First-principles data

At the r²SCAN level, HfFeRuSi in F-43m, no. 216 shows an ωLO,max of 338 1/cm.
According to r²SCAN, CuAgAuZn₃ in P2₁/m, no. 11 has an optical dielectric constant (real part, 633 nm) of -22 and an ε2 at 633 nm of 13.